Computed values

crystal, symmetry, method, result
Pr(SO4)(OH), "P21/c, no. 14", DFT-r2SCAN, electron mass 15° off the ab-plane normal 1.4 m_0; effective mass m_n* for electrons 15° away from the a axis 2.4 m_0; electron effective mass along the b axis 12 m_0
CsNaSe, "P4/nmm, no. 129", r2SCAN+rVV10, electron effective mass in the ab plane 0.27 m_0; electron effective mass along c 0.28 m_0